crystal, space group, system, method, result, measured
LaAgPb, P63mc, -, DFT (r2SCAN), energy above the convex hull 0.0 meV atom⁻¹; energy of cohesion 3.82 eV atom⁻¹; total DOS at the Fermi energy 0.07 per eV per atom; band-structure Sommerfeld coefficient γ_band 0.54 mJ/(mol K²); mass per unit volume 9.10 g cm⁻³; formation energy with SOC -0.632 eV atom⁻¹, -
Cu₂In₂S₆Si, No. 9, -, DFT (r2SCAN), lattice vibrational entropy at 50 K 48 J/(mol K); lattice vibrational entropy at 100 K 129 J/(mol K); lattice vibrational entropy at 200 K 258 J/(mol K); lattice vibrational entropy at 298 K 351 J/(mol K); lattice vibrational entropy at 600 K 531 J/(mol K); lattice vibrational entropy at 1000 K 669 J/(mol K), -
CoFeNbSi, No. 216, -, PBEsol+DMFT, electronic specific-heat coefficient γ 33.420 mJ/(mol K²), -
Ga₂InMg₆, No. 71, -, DFT (r2SCAN), energy above the convex hull 40 meV atom⁻¹; energy of cohesion 2.15 eV atom⁻¹; total DOS at the Fermi energy 0.35 per eV per atom; band-structure Sommerfeld coefficient γ_band 7.56 mJ/(mol K²); mass per unit volume 3.45 g cm⁻³, -
Ti4Mo3Ga, Pmmm, -, DFT (r2SCAN), energy above the convex hull 58 meV atom⁻¹; energy of cohesion 5.02 eV atom⁻¹; total DOS at the Fermi energy 0.92 per eV per atom; band-structure Sommerfeld coefficient γ_band 17.36 mJ/(mol K²); mass per unit volume 7.25 g cm⁻³, -
Co₄PtTi, No. 216, -, PBEsol+DMFT, electronic specific-heat coefficient γ 83.64 mJ/(mol K²), -
Bi₂CaF₁₂, No. 2, -, r²SCAN+rVV10, lattice vibrational entropy at 50 K 66 J/(mol K); lattice vibrational entropy at 100 K 159 J/(mol K); lattice vibrational entropy at 200 K 315 J/(mol K); lattice vibrational entropy at 298 K 434 J/(mol K); lattice vibrational entropy at 600 K 670 J/(mol K); lattice vibrational entropy at 1000 K 856 J/(mol K), -
NiAl with Pt on 2 of 10 Ni sites, -, -, DFT (r2SCAN), relative volume of formation -10.0 %; formation enthalpy ΔHf -0.738 eV/atom; energy above the convex hull of competing phases 0.025 eV/atom, -
CoLa₈Mn₇O₂₄, No. 221, -, r²SCAN+U, energy above the convex hull 55 meV atom⁻¹; total DOS at the Fermi energy 0.08 per eV per atom; band-structure Sommerfeld coefficient γ_band 7.2 mJ/(mol K²); mass per unit volume 6.84 g cm⁻³, -
TiB, Pnma, -, "PBEsol+DMFT at 600 K with a fixed double counting, paramagnetic", "paramagnetic DMFT band gap 0.0 eV; DMFT mass enhancement 1.18; linear specific-heat coefficient γ (DMFT, per f.u.) 2.7 mJ/(mol K²); largest equal-time local moment ⟨m_z²⟩^(1/2) from dynamical mean-field theory (DMFT) 1.58 μ_B; maximum persistent local magnetic moment along one axis in the paramagnetic state (DMFT) 0.11 μ_B", "band gap 0 eV (a metal, no gap), Sommerfeld coefficient 2.96 mJ/(mol K²)"
(100) Ge₃SiTiW surface, No. 5, t_film = 6.3 Å, PBEsol+DMFT, electronic specific-heat coefficient γ 10.620 mJ/(mol K²), -
MgO₆Rh₂Ru, No. 146, -, DFT (r2SCAN), heat capacity Cv at 50 K 16 J/(mol K); heat capacity Cv at 100 K 58 J/(mol K); heat capacity Cv at 200 K 137 J/(mol K); heat capacity Cv at 298 K 183 J/(mol K); heat capacity Cv at 600 K 229 J/(mol K); heat capacity Cv at 1000 K 242 J/(mol K), -
sodalite-type Al₆O₁₂Sr₄Te, -, -, DFT (r2SCAN), heat capacity Cv at 50 K 97 J/(mol K); heat capacity Cv at 100 K 200 J/(mol K); heat capacity Cv at 200 K 334 J/(mol K); heat capacity Cv at 298 K 414 J/(mol K); heat capacity Cv at 600 K 518 J/(mol K); heat capacity Cv at 1000 K 552 J/(mol K), -
ZrRu4Si3, P4/mmm, -, PBEsol+DMFT, electronic specific-heat coefficient γ 4.056 mJ/(mol K²), -
Hf₆N₄Ni, No. 63, -, "r²SCAN, harmonic, at constant volume", "constant-volume heat capacity at 298 K (r2SCAN, harmonic approximation) 231 J/(mol K)", -
Ba₂O₃Sr, No. 71, -, DFT (r2SCAN), heat capacity Cv at 50 K 44.4 J/(mol K); heat capacity Cv at 100 K 91.8 J/(mol K); heat capacity Cv at 200 K 127.8 J/(mol K); heat capacity Cv at 298 K 138.6 J/(mol K); heat capacity Cv at 600 K 147.0 J/(mol K); heat capacity Cv at 1000 K 148.8 J/(mol K), -
pseudo-scheelite CsO₄Re, -, -, DFT (r2SCAN), lattice vibrational entropy at 50 K 49.2 J/(mol K); lattice vibrational entropy at 100 K 95.4 J/(mol K); lattice vibrational entropy at 200 K 157.2 J/(mol K); lattice vibrational entropy at 298 K 200.4 J/(mol K); lattice vibrational entropy at 600 K 288.6 J/(mol K); lattice vibrational entropy at 1000 K 360.6 J/(mol K), -
La2YCo2, C2/c, -, DFT (r2SCAN), energy above the convex hull 124 meV atom⁻¹; energy of cohesion 4.25 eV atom⁻¹; total DOS at the Fermi energy 0.68 per eV per atom; band-structure Sommerfeld coefficient γ_band 8.00 mJ/(mol K²); mass per unit volume 6.34 g cm⁻³, -
Mg3Ga4Al2, C2/m, -, DFT (r2SCAN), energy above the convex hull 56 meV atom⁻¹; energy of cohesion 2.70 eV atom⁻¹; total DOS at the Fermi energy 0.27 per eV per atom; band-structure Sommerfeld coefficient γ_band 5.76 mJ/(mol K²); mass per unit volume 3.87 g cm⁻³, -
full-Heusler Co₂GaZr, No. 225, "biaxially strained by +2% in the (001) plane, cell otherwise fixed", PBEsol+DMFT, electronic specific-heat coefficient γ 24.116 mJ/(mol K²), -
Ir₂V, No. 141, -, PBEsol+DMFT, electronic specific-heat coefficient γ 9.489 mJ/(mol K²), -
Fe₈S₄Se₃Te, No. 107, -, PBEsol+DMFT, electronic specific-heat coefficient γ 28.19 mJ/(mol K²), -
Al₂Li₂Pt, No. 166, -, DFT (r2SCAN), energy above the convex hull 0.0 meV atom⁻¹; energy of cohesion 3.94 eV atom⁻¹; total DOS at the Fermi energy 0.24 per eV per atom; band-structure Sommerfeld coefficient γ_band 2.90 mJ/(mol K²); mass per unit volume 6.10 g cm⁻³; formation energy with SOC -0.733 eV atom⁻¹, -
AlCo₂Ga₅Ti₄, No. 107, -, PBEsol+DMFT, electronic specific-heat coefficient γ 40.80 mJ/(mol K²), -
AlIr₄Mg₃Y₁₆, No. 160, -, DFT (r2SCAN), energy above the convex hull 0.0 meV atom⁻¹; energy of cohesion 4.78 eV atom⁻¹; total DOS at the Fermi energy 0.84 per eV per atom; band-structure Sommerfeld coefficient γ_band 47.3 mJ/(mol K²); mass per unit volume 5.88 g cm⁻³; formation energy with SOC -0.473 eV atom⁻¹, -
Sc6NbO12, R-3, -, DFT (r2SCAN), heat capacity Cv at 50 K 44 J/(mol K); heat capacity Cv at 100 K 141 J/(mol K); heat capacity Cv at 200 K 296 J/(mol K); heat capacity Cv at 298 K 372 J/(mol K); heat capacity Cv at 600 K 445 J/(mol K); heat capacity Cv at 1000 K 464 J/(mol K), -
BaSiSr, No. 216, -, DFT (PBEsol), lowest q = 0 optical phonon frequency ν_opt (minus sign if imaginary) 97.57 cm^-1; mean linear expansion coefficient α at 300 K 14.96 ppm/°C; Gruneisen gamma at 300 K 1.084; isobaric heat capacity at 300 K 73.83 J/(mol K); S(298.15 K) 133.11 J/(mol K), -
Sc2RuPt3Si4, P-4m2, -, DFT (r2SCAN), energy above the convex hull 42 meV atom⁻¹; energy of cohesion 6.03 eV atom⁻¹; total DOS at the Fermi energy 0.32 per eV per atom; band-structure Sommerfeld coefficient γ_band 7.6 mJ/(mol K²); mass per unit volume 9.19 g cm⁻³; formation energy with SOC -1.019 eV atom⁻¹, -
Cu₄Ti₃, No. 139, +1% (001) biaxial strain, PBEsol+DMFT, electronic specific-heat coefficient γ 15.589 mJ/(mol K²), -
CoSe, No. 166, "two-dimensional (2D) nanosheet, layer count 2", PBEsol+DMFT, electronic specific-heat coefficient γ 6.154 mJ/(mol K²), -
Ag₂Ba₈Pt₃, No. 12, -, DFT (r2SCAN), energy above the convex hull 44 meV atom⁻¹; energy of cohesion 3.54 eV atom⁻¹; total DOS at the Fermi energy 0.52 per eV per atom; band-structure Sommerfeld coefficient γ_band 16.0 mJ/(mol K²); mass per unit volume 5.57 g cm⁻³; formation energy with SOC -0.504 eV atom⁻¹, -
As₂Co₂O₈Sr, No. 2, -, r²SCAN+U, lattice vibrational entropy at 50 K 22 J/(mol K); lattice vibrational entropy at 100 K 75 J/(mol K); lattice vibrational entropy at 200 K 185 J/(mol K); lattice vibrational entropy at 298 K 273 J/(mol K); lattice vibrational entropy at 600 K 464 J/(mol K); lattice vibrational entropy at 1000 K 620 J/(mol K), -